Computed values

Q: What does r²SCAN give for IrMnY in #74?
A: The E_hull is 0.0 meV/atom, the cohesion energy is 5.50 eV per atom, the density of states at the Fermi energy is 0.63 per eV per atom, the Sommerfeld parameter γ from the bare DOS at E_F is 4.44 mJ/(mol K²), the calculated density is 10.36 g/cm³ and the SOC-corrected formation energy is -0.672 eV per atom.

Task: estimate the PBEsol+DMFT result for CuNiAl in #99.
Answer: γ_el 5.247 mJ/(mol K²)

Q: What does PET-OMAD-S (machine-learned potential) give for MgCdSi2P4 in I-4?
A: The orientation-averaged linear thermal expansion coefficient α_L(300 K) is 4.993 ×10⁻⁶ K⁻¹, the Grüneisen γ(300 K) is 0.686, the C_p at 300 K is 169.60 J/(mol K) and the standard entropy at 298.15 K is 202.56 J/(mol K).

Task: estimate the r2SCAN+rVV10 result for amorphous As8Te84Se8 (remark: a learned potential made the glass).
Answer: vibrational entropy at 300 K 6.12 k_B per atom and ZPE 17.1 meV/atom

Task: estimate the PET-MAD, harmonic, at constant volume, on a structure that the potential relaxed and DFT didn't result for Y3S5 in #4.
Answer: lattice specific heat C_v at 298 K (harmonic phonons, ML potential) 183.2 J/(mol K)

Q: What does r2SCAN+rVV10 give for YLi2Cs3Br9 in #164?
A: The E_hull is 52 meV/atom, the cohesion energy is 3.41 eV per atom, the density of states at the Fermi energy is 0.48 per eV per atom, the Sommerfeld parameter γ from the bare DOS at E_F is 17.1 mJ/(mol K²) and the calculated density is 4.21 g/cm³.

Task: estimate the PBEsol+DMFT result for Co8MoWTi2 in #156.
Answer: γ_el 87.07 mJ/(mol K²)

Q: What does PET-OMAD-S (machine-learned potential) give for Mg2SSe in R-3m?
A: The standard entropy at 298.15 K is 118.04 J/(mol K).

Q: What does PBEsol+DMFT give for CsFe2P2 in I4/mmm (on the lattice of CsFe2As2)?
A: The γ_el is 16.100 mJ/(mol K²).

Task: estimate the r2SCAN, harmonic, at constant volume result for IrFe2Si in #216.
Answer: harmonic vibrational heat capacity at 298 K calculated with r2SCAN 90.0 J/(mol K)

Q: What does r²SCAN give for SnMgCe in #62?
A: The E_hull is 7 meV/atom, the density of states at the Fermi energy is 0.38 per eV per atom, the Sommerfeld parameter γ from the bare DOS at E_F is 2.67 mJ/(mol K²), the calculated density is 5.66 g/cm³ and the SOC-corrected formation energy is -0.628 eV per atom.

Task: estimate the r²SCAN result for Cr3GaMg2S8 in #166.
Answer: isochoric molar heat capacity at 50 K 43 J/(mol K), isochoric molar heat capacity at 100 K 144 J/(mol K), isochoric molar heat capacity at 200 K 265 J/(mol K), isochoric molar heat capacity at 298 K 307 J/(mol K), isochoric molar heat capacity at 600 K 337 J/(mol K) and isochoric molar heat capacity at 1000 K 344 J/(mol K)